Calculated properties

LDA run on Ta₂NbAu (P4/mmm) finished: density of states within about 0.4 eV of the Fermi level = 0.873 states/eV per atom